Within r²SCAN+rVV10, In1 Te2 Y4 (Cmcm, No. 63) is found to have an ε_2 at 0.5 eV excluding the intraband (Drude) term of 55, an ε_2 at 0.75 eV excluding the intraband (Drude) term of 25, an ε_2 at 1 eV excluding the intraband (Drude) term of 17, an ε_2 at 1.25 eV excluding the intraband (Drude) term of 12, an ε_2 at 1.5 eV excluding the intraband (Drude) term of 15 and an ε_2 at 2 eV excluding the intraband (Drude) term of 10.
Rh1 Ru3 Sc4 (I4/mmm, No. 139) was studied in DFT-r2SCAN, where its ε_2 at 3 eV excluding the intraband (Drude) term equals 11 and its ε_2 at 5 eV excluding the intraband (Drude) term equals 13.
Ba4 Nb3 O12 Y1 (Im-3m, No. 229) was studied in DFT-r2SCAN, where its ε_2 at 0.5 eV excluding the intraband (Drude) term equals 0.34, its ε_2 at 0.75 eV excluding the intraband (Drude) term equals 5.5, its ε_2 at 1 eV excluding the intraband (Drude) term equals 6.6, its ε_2 at 1.25 eV excluding the intraband (Drude) term equals 2.6, its ε_2 at 1.5 eV excluding the intraband (Drude) term equals 1.2 and its ε_2 at 2 eV excluding the intraband (Drude) term equals 0.12.
Within DFT-r2SCAN, Hf5 N5 Sc1 (C2/m, No. 12) is found to have an ε_2 at 0.5 eV excluding the intraband (Drude) term of 55, an ε_2 at 0.75 eV excluding the intraband (Drude) term of 37, an ε_2 at 1 eV excluding the intraband (Drude) term of 27, an ε_2 at 1.25 eV excluding the intraband (Drude) term of 30, an ε_2 at 1.5 eV excluding the intraband (Drude) term of 24 and an ε_2 at 2 eV excluding the intraband (Drude) term of 15.
Within DFT-r2SCAN, Hf1 Ru1 Sc1 (Amm2, No. 38) is found to have an ε_2 at 0.5 eV excluding the intraband (Drude) term of 33, an ε_2 at 0.75 eV excluding the intraband (Drude) term of 28, an ε_2 at 1 eV excluding the intraband (Drude) term of 26, an ε_2 at 1.25 eV excluding the intraband (Drude) term of 22, an ε_2 at 1.5 eV excluding the intraband (Drude) term of 26 and an ε_2 at 2 eV excluding the intraband (Drude) term of 22.
YAu3In (Pmmn) was studied in DFT-r2SCAN, where its ε_2 at 3 eV excluding the intraband (Drude) term equals 8.5 and its ε_2 at 5 eV excluding the intraband (Drude) term equals 6.7.
Cu1 Sb3 Ti5 (P6_3/mcm, No. 193) was studied in DFT-r2SCAN, where its ε_2 at 0.5 eV excluding the intraband (Drude) term equals 71, its ε_2 at 0.75 eV excluding the intraband (Drude) term equals 42, its ε_2 at 1 eV excluding the intraband (Drude) term equals 34, its ε_2 at 1.25 eV excluding the intraband (Drude) term equals 25, its ε_2 at 1.5 eV excluding the intraband (Drude) term equals 23 and its ε_2 at 2 eV excluding the intraband (Drude) term equals 16.
Within r²SCAN+rVV10, Bi1 Ca1 In1 Sn1 (Pmmm, No. 47) is found to have an ε_2 at 3 eV excluding the intraband (Drude) term of 8.0 and an ε_2 at 5 eV excluding the intraband (Drude) term of 4.8.
As2 Ga1 In2 Ni7 (C2/m, No. 12) was studied in DFT-r2SCAN, where its ε_2 at 3 eV excluding the intraband (Drude) term equals 12 and its ε_2 at 5 eV excluding the intraband (Drude) term equals 7.5.
Within DFT-r2SCAN, Al2 Ni1 Ti6 (P-62m, No. 189) is found to have an ε_2 at 0.5 eV excluding the intraband (Drude) term of 41, an ε_2 at 0.75 eV excluding the intraband (Drude) term of 28, an ε_2 at 1 eV excluding the intraband (Drude) term of 26, an ε_2 at 1.25 eV excluding the intraband (Drude) term of 30, an ε_2 at 1.5 eV excluding the intraband (Drude) term of 27 and an ε_2 at 2 eV excluding the intraband (Drude) term of 20.
Within DFT-r2SCAN, FeCo3 (P4/nmm) is found to have an ε_2 at 3 eV excluding the intraband (Drude) term of 19 and an ε_2 at 5 eV excluding the intraband (Drude) term of 4.4.
Ga2 Ir1 Ru1 Sr1 (I-4m2, No. 119) was studied in DFT-r2SCAN, where its ε_2 at 0.5 eV excluding the intraband (Drude) term equals 29, its ε_2 at 0.75 eV excluding the intraband (Drude) term equals 41, its ε_2 at 1 eV excluding the intraband (Drude) term equals 52, its ε_2 at 1.25 eV excluding the intraband (Drude) term equals 31, its ε_2 at 1.5 eV excluding the intraband (Drude) term equals 18 and its ε_2 at 2 eV excluding the intraband (Drude) term equals 12.